DFT results

[r²SCAN+rVV10] rhombohedral Ga7Te10 [R32, No. 155] (remark: without LO-TO splitting): highest optical phonon frequency at Γ = 255 cm⁻¹
[SevenNet-0 (machine-learned potential)] monoclinic TiNbO4 [C2/m, No. 12] (remark: without LO-TO splitting): highest optical phonon frequency at Γ = 559 cm⁻¹